Computed values

crystal; symmetry; functional; result
Sr₂YTaO₆ (strontium yttrium tantalate); I4/m; r2SCAN meta-GGA; volume of the conventional unit cell (20 atoms) 282.4 Å³
calcium manganese tin antimonide Ca₄Mn₄Sn₃Sb; P4mm; r2SCAN meta-GGA; unit cell volume (Z = 1) 299.6 Å³
Pd3Ni3Cu2AuIn3; P-1; r2SCAN meta-GGA; cell volume V (Z = 1) 175.6 Å³
intermetallic V₇Pt; Pm-3; DFT (PBE); "unit-cell volume 110.1 Å³; number of atoms in the cell 8"